{"compound": "KGaC2N4", "space_group": "I4/mcm", "method": "DFT (r2SCAN)", "volume of the conventional unit cell (32 atoms) [Å³]": 489.6, "volume per atom [Å³]": 15.30}
{"compound": "Sn2TaNb5", "space_group": "P-4m2", "method": "DFT (r2SCAN)", "volume of the conventional unit cell [Å³]": 149.1, "number of formula units Z": 1}